Calculated properties

the La-Ir-Ag compound La₃IrAg (Pnma, No. 62) was studied in r2SCAN, where its E_hull equals 5 meV atom⁻¹, its cohesive energy per atom equals 4.88 eV atom⁻¹, its density of states at the Fermi energy equals 0.84 per eV per atom, its unrenormalised electronic heat capacity coefficient equals 9.90 mJ/(mol K²), its calculated density equals 8.01 g cm⁻³ and its energy of formation including the spin-orbit interaction equals -0.510 eV atom⁻¹.

Within r2SCAN+rVV10, SrZrAs2 (R3m) is found to have an E_hull of 81 meV atom⁻¹, a cohesive energy per atom of 4.82 eV atom⁻¹, a density of states at the Fermi energy of 0.15 per eV per atom, an unrenormalised electronic heat capacity coefficient of 1.40 mJ/(mol K²) and a calculated density of 5.45 g cm⁻³.